Calculated properties

Compound, Symmetry, System, Theory, Remark, Result
ordered Hg0.5Zn0.5S, "Pmn21, #31", holes, r2SCAN + SOC, "The undoped crystal's own electrons and holes change the coefficient by 10 μV/K or more up to 10¹⁸ per cm³ at 900 K, and the second set's often at heavier doping and lower temperature too. Those values hang on the gap, and on giving electrons and holes the same relaxation time. r2SCAN usually makes a gap too narrow. HSE06 gives these bands a gap of 1.48 eV", peak relaxation-time-normalized power factor at 600 K with S at least 100 μV K⁻¹ in absolute value 22 ×10¹⁰ W/(m K² s)
ordered Ga0.75Al0.25As, "P3m1, #156", "neutral arsenic on the gallium site (As_Ga) (site 2 of 6), 48-atom host supercell, chemical potentials taken from the elemental phases", PET-OMat-S+D3(BJ) (machine-learned potential), -, E_f 2.00 eV